WC in P4/nmm, no. 129 was studied in DFT (r2SCAN), where its volume of the conventional unit cell equals 41.93 Å³ and its number of formula units Z equals 2. Within vdW-DF2, SnSe in I4/mmm, no. 139 is found to have a volume of the conventional unit cell of 275.0 Å³, a number of atoms in the cell of 8 and a volume per atom of 34.38 Å³. InAgGd in P-62m, no. 189 was studied in DFT-PBEsol, where its volume of the conventional unit cell equals 206.2 Å³ and its number of formula units Z equals 3. Zn₅MgHg₂S₄Te₄ in P1, no. 1 was studied in DFT-PBEsol, where its volume of the conventional unit cell equals 406.8 Å³, its number of atoms in the cell equals 16 and its volume per atom equals 25.43 Å³. HgMgTe₂ in I-42d, no. 122 was studied in r²SCAN+rVV10, where its volume of the conventional unit cell equals 544.3 Å³, its number of formula units Z equals 4 and its volume per atom equals 34.02 Å³. zincblende MgS was studied in PET-MAD-S 1.6 (machine-learned potential), where its volume of the conventional unit cell equals 181.6 Å³, its number of atoms in the cell equals 8 and its volume per atom equals 22.70 Å³. Within DFT (r2SCAN), Ni₄Co₄Mn in I4/mmm, no. 139 is found to have a volume of the conventional unit cell (Z = 2) of 197.1 Å³. Within PBE+D3(BJ), HfZrS2Se2 in Cm is found to have a volume of the conventional unit cell of 275.7 Å³, a number of formula units Z of 2 and a volume per atom of 22.98 Å³. Sn₂TiO₄ in P4₂/mbc, no. 135 was studied in HSEsol, where its volume of the conventional unit cell (28 atoms) equals 417.8 Å³. B2 CuPd was studied in EAM (force field), where its volume of the conventional unit cell (Z = 1) equals 27.31 Å³ and its volume per atom equals 13.65 Å³. Within r²SCAN+rVV10, KCaOs4P4 in P4/mmm is found to have a volume of the conventional unit cell of 179.6 Å³ and a number of atoms in the cell of 10. ZrK₂GeSe₄ in I-42m, no. 121 was studied in DFT (r2SCAN), where its volume of the conventional unit cell equals 475.8 Å³ and its number of formula units Z equals 2.